| crystal | space group | method | result |
|---|---|---|---|
| Na2FeRuO6 | P21/c | r²SCAN+U | cell volume V (Z = 2) 214.2 Å³; volume per atom 10.71 Å³ |
| Ga2 Mg7 Pd2 | C2/m | r2SCAN | cell volume V 397.3 Å³; number of atoms in the cell 22 |
| Ge1 Mn1 Zn1 | P4/nmm | r2SCAN | cell volume V 93.24 Å³; number of formula units Z 2; volume per atom 15.54 Å³ |
| Ba1 O6 Sr1 Ti2 | R3m | PET-OMat-S (machine-learned potential) | cell volume V (hexagonal axes) 388.6 Å³; number of atoms in the cell 30; volume per atom 12.95 Å³ |